Computed values

r2SCAN predicts that Cu2La4O in No. 139 has a conventional cell volume (14 atoms) of 357.7 Å³. r2SCAN+SOC predicts that MgPt2SrZn in No. 119 has a volume of the conventional unit cell (Z = 2) of 204.2 Å³ and a volume per atom of 20.42 Å³. HSE06 predicts that SrGa2Te2Se2 in Fddd has a cell volume (Z = 32) of 6801 Å³. PBE+D3(BJ) gives InS in R3m a unit cell volume (hexagonal axes, Z = 6) of 314.8 Å³ and a volume per atom of 26.23 Å³.